DFT results

## CsF6LiZr [P312, No. 149]
PBEsol results
cell volume V (Z = 1): 166.5 Å³

## NbMoN2 [P-3m1]
SevenNet-l3i5 (machine-learned potential) results
cell volume V (Z = 1): 43.46 Å³

## rock-salt hafnium nitride [Fm-3m, No. 225]
LDA results
cell volume V (Z = 4): 88.95 Å³

## CuRh2V [Ama2, No. 40]
PET-OMat-S (machine-learned potential) results
cell volume V (16 atoms): 212.3 Å³
volume per atom: 13.27 Å³

## Sr4Pt4GeP3 [P-6m2]
r²SCAN results
cell volume V: 270.0 Å³
number of atoms in the cell: 12

## NiYZn4 [P-6m2, No. 187]
r²SCAN results
cell volume V: 94.51 Å³
number of atoms in the cell: 6
volume per atom: 15.75 Å³

## B5InP6 [R3, No. 146]
PBEsol results
cell volume V (hexagonal axes): 481.9 Å³
number of atoms in the cell: 36
volume per atom: 13.39 Å³

## HoN [Fm-3m]
PBE0 results
cell volume V (Z = 4): 114.1 Å³

## Al2In4N3Sb3 [Cm, No. 8]
PET-OMat-S (machine-learned potential) results
cell volume V: 556.1 Å³
number of formula units Z: 2

## AlCd2O6Sb [P2_1/c, No. 14]
r²SCAN results
cell volume V (20 atoms): 217.4 Å³

## Ga3La2SnZn4 [P-4m2, No. 115]
r²SCAN results
cell volume V: 204.0 Å³
number of atoms in the cell: 10

## TiMoS4 [Cm]
BEEF-vdW results
cell volume V (24 atoms): 481.2 Å³

## Cs2PbPBr [Cmmm]
r²SCAN results
cell volume V: 435.9 Å³
number of formula units Z: 2

## Cu3Au-type Ni3Sn
PBEsol results
cell volume V: 49.76 Å³
number of formula units Z: 1

## CdO2Zn [P4/mmm, No. 123]
SevenNet-l3i5 (machine-learned potential) results
cell volume V: 48.61 Å³
number of formula units Z: 1
volume per atom: 12.15 Å³

## Ba2Pt2Zn [R-3m, No. 166]
PBEsol results
cell volume V (hexagonal axes, 15 atoms): 492.3 Å³

## Hf2PI2 [R-3m]
optB86b-vdW results
cell volume V (hexagonal axes): 388.9 Å³
number of formula units Z: 3

## Rb2CdCl4 [I4/mmm]
MS2 results
cell volume V (Z = 2): 445.8 Å³

## ordered ErGa0.5Al1.5 [R-3m, No. 166]
r²SCAN results
cell volume V (hexagonal axes, 18 atoms): 347.8 Å³

## BeNb36O96Sr5 [Pm, No. 6]
r²SCAN results
cell volume V: 1800 Å³
number of formula units Z: 1

## PbLa2O4 [Cmcm]
PBE results
cell volume V: 513.5 Å³
number of formula units Z: 4

## AsCu2Pd3 [Cmmm, No. 65]
r²SCAN results
cell volume V (Z = 4): 336.5 Å³

## Hg4TeS3 [P-43m]
r²SCAN results
cell volume V: 226.2 Å³
number of atoms in the cell: 8

## AgLa2Li5Y4 [I4/mmm, No. 139]
PBEsol results
cell volume V (24 atoms): 606.6 Å³

## CGe3Sn6 [R3m, No. 160]
r²SCAN results
cell volume V (hexagonal axes, 30 atoms): 824.8 Å³

## Zr4C3N [Pm-3m]
PW91 results
cell volume V (8 atoms): 102.5 Å³
volume per atom: 12.82 Å³

## AsTeZr [Immm, No. 71]
r²SCAN results
cell volume V: 289.7 Å³
number of formula units Z: 4

## InN8Sc4Y3 [Pmmm, No. 47]
PET-OMat-S (machine-learned potential) results
cell volume V (16 atoms): 207.9 Å³

## Ca2KRbSb2 [P4mm, No. 99]
PET-OMat-S (machine-learned potential) results
cell volume V: 243.9 Å³
number of formula units Z: 1

## barium germanate [Amm2, No. 38]
AM05 results
cell volume V (Z = 2): 142.1 Å³

## Au2GaAl2 [Cmc21]
HSE06 results
cell volume V (20 atoms): 356.5 Å³

## Li5Mn3N3 [P-62m, No. 189]
r²SCAN results
cell volume V: 128.4 Å³
number of atoms in the cell: 11